Calculated properties

DFT-LDA predicts that rhombohedral Ga2Al2P3Sb in No. 160 has a lowest q = 0 optical phonon frequency ν_opt (minus sign if imaginary) of 48.31 cm^-1.
r2SCAN+rVV10 gives triclinic SbS3 in No. 2 a calculated band-gap energy of 0.88 eV.